Simulation summary

We ran r2SCAN+rVV10 on Cd3HgTe4 (P-43m, no. 215) and found that its volume of the conventional unit cell is 277.0 Å³ and its number of formula units Z is 1.
When NiPdGeSi (Pm, no. 6) is calculated with DFT-PBE, the unit cell volume (8 atoms) is 115.2 Å³.